DFT results

r2SCAN+rVV10 predicts that C4H16N10O6S (P-1) has an electron effective mass of 5.40 m_e. DFT (r2SCAN) predicts that PbCrTeO6 (C2) has an electron effective mass of 7.90 m_e.